| formula | symmetry | method | result | measured |
|---|---|---|---|---|
| La3Cu2 | I4/mmm | r2SCAN | shear modulus 20 GPa; E 52 GPa | - |
| SrRuSi2 | P21/m | r2SCAN | shear modulus 58.8 GPa; E 149 GPa; Poisson's ratio (μ) 0.27; calculated density 5.28 g/cm^3; bulk modulus (K) 106 GPa; universal elastic anisotropy index 0.28 | - |
| monticellite (calcium magnesium orthosilicate) | - | r2SCAN | shear modulus 59 GPa; E 150 GPa | shear modulus 55.2 GPa (monticellite (olivine), single crystal, 298 K, isotropic average) |
| SrCuZn(PO4)2 | P-1 | r2SCAN | shear modulus 46.3 GPa; E 119 GPa; Poisson's ratio (μ) 0.29; calculated density 4.45 g/cm^3; bulk modulus (K) 89.4 GPa; universal elastic anisotropy index 0.54 | - |